* Li<sub>6</sub>Zn<sub>2</sub>In<sub>4</sub>Ga<sub>8</sub>Se<sub>12</sub>S<sub>5</sub> [P-3m1]: r²SCAN with independent particles and HSE06's gap variation of the optical absorption onset with polarisation 1.30 eV, independent-particle electronic dielectric constant 6.60, maximum theoretical power conversion efficiency (PCE) of a solar absorber layer 500 nm thick 23.4 %, optical absorption coefficient α at 589 nm 1.54 per μm